{"compound": "Mg4Zn3O7", "space_group": "R3m", "method": "GGA-PBEsol", "E_f [eV per atom]": -2.21}
{"compound": "molybdenum (100)/ferroelectric orthorhombic hafnium oxide (100)", "method": "r2SCAN+rVV10 with HSE06 band edges", "remark": "this method failed a lab check: a barrier's change between two metals on one substrate", "electron barrier height [eV]": 1.59, "hole barrier height [eV]": 4.45}
{"compound": "CuAlGeTe4", "space_group": "#82", "method": "r2SCAN+rVV10", "remark": "without LO-TO splitting", "highest-frequency Γ mode without LO–TO splitting [cm⁻¹]": 317}
{"compound": "LaSi on GaAs(110)", "method": "r2SCAN with HSE06 band edges", "remark": "this method failed a lab check: a barrier's change between two contacts on one III–V crystal; this method failed a lab check: a barrier's change between two nitrides or other such compounds on Si or Ge", "electron barrier height [eV]": 0.75, "hole barrier height [eV]": 0.48}
{"compound": "Al2O3", "space_group": "Pbcn", "system": "C on O's site, site 8d at 0.15 0.39 0.4, in the growth that favours it most", "method": "r2SCAN with HSE06 band edges", "formation energy with the Fermi level at midgap [eV]": 4.87}
{"compound": "Gd11Y5O24", "space_group": "#5", "system": "(001) surface, top layer GdO3, then GdY, from the bulk band edges", "method": "HSE", "surface electron affinity χ [eV]": 0.28}
{"compound": "Co0.533Fe0.467Ti2S4", "space_group": "#12", "system": "random alloy", "method": "r²SCAN", "remark": "One of its two starts of the spins gave no result, and may have been far lower, so its energies are only upper limits", "average iron–sulfur nearest-neighbour (NN) separation [angstrom]": 2.44, "average cobalt–sulfur nearest-neighbour (NN) separation [angstrom]": 2.42}
{"compound": "Lu2O3", "space_group": "#206", "system": "O 1s core level", "method": "HSE", "binding energy E_B (E_VBM = 0) [eV]": 526.33}
{"compound": "V3Si2C2N3", "space_group": "#160", "method": "r²SCAN", "remark": "doubtful: the average over energy may be far from the value at the Fermi level itself, and can even change the other way", "density of states within about 0.2 eV of the Fermi energy [states/eV per atom]": 0.373}
{"compound": "YAgSe2", "space_group": "P-3m1", "method": "r2SCAN shifted to the HSE06 gap", "theoretical offset of the absorption onset above the band gap [eV]": 0.47, "threshold energy for direct absorption of 10 per micrometer [eV]": 2.59, "direct absorption coefficient at 589 nm [per μm]": 0.00, "η_max of an ideal 0.5 μm thick solar cell (direct transitions only) [%]": 10.9}
{"compound": "Co2NbSn", "space_group": "I4/mmm", "system": "double counting: fixed, bands: r2scan, kelvin: 600", "method": "r2SCAN+DMFT at 600 K with a fixed double counting, paramagnetic", "band gap of the paramagnetic state from DMFT [eV]": 0.0, "maximum single-axis long-lived local moment of the paramagnetic phase from DMFT [Bohr magnetons]": 0.40, "maximum DMFT instantaneous local moment √⟨m_z²⟩ [Bohr magnetons]": 1.67}
{"compound": "Sc2InYN4", "space_group": "#160", "method": "evGW0@r2SCAN", "theoretical bandgap energy [eV]": 1.67}